With HSE06+D3, we obtain for rhombohedral Y2CBr2 (space group No. 166) a net magnetic moment of 0.00 μB/formula unit.

With DFT (PBEsol), we obtain for hexagonal PdPt6Ga2 (space group No. 193) a net magnetic moment of 0.00 μB/formula unit.